First-principles data

## γ-BaP2O6
DFT (r2SCAN) results
Ba phonon band center: 97 1/cm
P phonon band center: 631 1/cm
O phonon band center: 515 1/cm